{"formula": "rocksalt tin antimonide", "sg": "Fm3̄m, #225", "xc": "DFT (LDA)", "unit-cell volume [Å³]": 220.7, "number of formula units Z": 4}
{"formula": "CrHfN₂", "sg": "P6̄m2, #187", "xc": "PET-OMat-S (machine-learned potential)", "unit-cell volume [Å³]": 40.77, "number of formula units Z": 1}
{"formula": "CaNaRb₂Br₅", "sg": "Cmc2₁, #36", "xc": "r2SCAN+rVV10", "unit-cell volume [Å³]": 1201, "number of formula units Z": 4}
{"formula": "Bi₃SbSe₂Te₄", "sg": "Pm, #6", "xc": "rev-vdW-DF2", "unit-cell volume [Å³]": 323.7, "number of atoms in the cell": 10, "volume per atom [Å³]": 32.37}
{"formula": "Cs2W2O7", "sg": "C2/c", "xc": "DFT-r2SCAN", "unit-cell volume (44 atoms) [Å³]": 976.4, "volume per atom [Å³]": 22.19}
{"formula": "Sn3GeO8", "sg": "P-4m2", "xc": "r2SCAN+D3(BJ)-ATM", "unit-cell volume [Å³]": 153.0, "number of formula units Z": 1}
{"formula": "Sn₃Si", "sg": "P4̄m2, #115", "xc": "PET-OMAD-S (machine-learned potential)", "unit-cell volume [Å³]": 122.6, "number of formula units Z": 1}
{"formula": "BiAl2O5", "sg": "P4/mmm", "xc": "r2SCAN+rVV10", "unit-cell volume [Å³]": 100.2, "number of formula units Z": 1}